First-principles data

With DFT (r2SCAN), we obtain for L21 InTiAu$_2$ a Fermi-level density of states of 0.38 per eV per atom.
With DFT (r2SCAN), we obtain for Zn$_2$FeV [I4/mmm] a Fermi-level density of states of 0.47 per eV per atom.
With DFT (r2SCAN), we obtain for Co$_2$Hf$_3$ [Immm] a Fermi-level density of states of 0.96 per eV per atom.
With DFT (r2SCAN), we obtain for CuPtIrZr [Pmmm] a Fermi-level density of states of 0.21 per eV per atom.
With DFT (r2SCAN), we obtain for Cr$_6$V$_5$Nb [Immm] a Fermi-level density of states of 0.98 per eV per atom.
Calculations on Na3MnSb2Se6 [C2/m] with DFT (r2SCAN) yield a Fermi-level density of states of 0.48 per eV per atom.
Calculations on Zn$_2$Ir [P4/mmm] with DFT (r2SCAN) yield a Fermi-level density of states of 0.31 per eV per atom.
Calculations on InIrLa$_2$ [P4/mmm] with DFT (r2SCAN) yield a Fermi-level density of states of 0.65 per eV per atom.